Computed values

Compound; Symmetry; Theory; Result
ordered Hf₀.₅Zr₀.₅S₂; #14; PBEsol; computed minimum vertical band gap 0.292 eV
PtZnSi; Pnma; r2SCAN; volume per atom 15.2 Å³ per atom
YMn6Ge2; I4/mmm; r2SCAN+rVV10; formation energy -0.32 eV per atom
K3VO3(OH); P21/m; r2SCAN+U+rVV10; "volumetric mass density 2.87 g/cm^3; E_hull (compound itself excluded from the hull) 83 meV/atom"